Computed values

| Crystal | Symmetry | System | Theory | Remark | Result |
|---|---|---|---|---|---|
| Ta$_3$SBr$_7$ | Cm | O$_{\mathrm{Br}}$ defect, Wyckoff position 4b at (0.18, 0.25, 0.27), most favourable chemical potential limit for the defect | r2SCAN+rVV10 with HSE06 band edges | - | charge-state +1 formation energy (E$_F$ at the VB maximum) 0.39 eV; charge-state 0 formation energy (E$_F$ at the VB maximum) 0.74 eV; charge-state -1 formation energy (E$_F$ at the VB maximum) 2.00 eV |
| orthorhombic SnCa$_2$ | - | C$_{\mathrm{Sn}}$ defect, under the most favorable growth conditions for the defect | r2SCAN with HSE06 band edges | - | charge-state +1 formation energy (E$_F$ at the VB maximum) 2.73 eV; charge-state 0 formation energy (E$_F$ at the VB maximum) 2.02 eV |
| CuCaN | P4$_2$/mmc | V$_{\mathrm{N}}$ defect, under the most favorable growth conditions for the defect | r2SCAN with HSE06 band edges | - | charge-state +1 formation energy (E$_F$ at the VB maximum) 0.62 eV; charge-state 0 formation energy (E$_F$ at the VB maximum) 1.83 eV |
| ZnCdTe$_2$ | I$\bar{4}$2d | V$_{\mathrm{Zn}}$ defect, under the most favorable growth conditions for the defect | r2SCAN+rVV10 with HSE06 band edges | - | charge-state +4 formation energy (E$_F$ at the VB maximum) 2.73 eV; charge-state +3 formation energy (E$_F$ at the VB maximum) 2.21 eV; charge-state +2 formation energy (E$_F$ at the VB maximum) 2.10 eV; charge-state +1 formation energy (E$_F$ at the VB maximum) 1.92 eV; charge-state 0 formation energy (E$_F$ at the VB maximum) 1.86 eV; charge-state -1 formation energy (E$_F$ at the VB maximum) 2.12 eV |
| SbS$_2$ | C2/m | V$_{\mathrm{S}}$ defect, most favourable growth environment for this defect, position 4i, (x, y, z) = (0.49, 0, 0.68) | r2SCAN+rVV10 with HSE06 band edges | further charges may be stable | charge-state +2 formation energy (E$_F$ at the VB maximum) 0.61 eV; charge-state +1 formation energy (E$_F$ at the VB maximum) 0.34 eV; charge-state 0 formation energy (E$_F$ at the VB maximum) 0.54 eV; charge-state -2 formation energy (E$_F$ at the VB maximum) 1.95 eV |
| AlLu$_3$O$_6$ | Cmc2$_1$ | Cl$_{\mathrm{O}}$ defect, 4a site at x = 0, y = 0.46, z = 0.71, growth conditions giving the lowest defect formation energy | r2SCAN with HSE06 band edges | - | charge-state +1 formation energy (E$_F$ at the VB maximum) -1.62 eV; charge-state 0 formation energy (E$_F$ at the VB maximum) 3.44 eV; charge-state -1 formation energy (E$_F$ at the VB maximum) 8.69 eV |
| Sn$_4$Zn$_3$BaO$_{12}$ | Im$\bar{3}$ | Al$_{\mathrm{Zn}}$ defect, under the most favorable growth conditions for the defect | r2SCAN with HSE06 band edges | further charges may be stable | charge-state +1 formation energy (E$_F$ at the VB maximum) -1.68 eV; charge-state 0 formation energy (E$_F$ at the VB maximum) 1.27 eV |
| ZnCu$_2$SiTeS$_3$ | Cm | S$_{\mathrm{Te}}$ defect, under the most favorable growth conditions for the defect | r2SCAN with HSE06 band edges | Its formation energy is below zero at every Fermi level, so either the crystal takes up this defect in bulk, or a competing phase that would limit it isn't listed | charge-state 0 formation energy (E$_F$ at the VB maximum) -0.14 eV |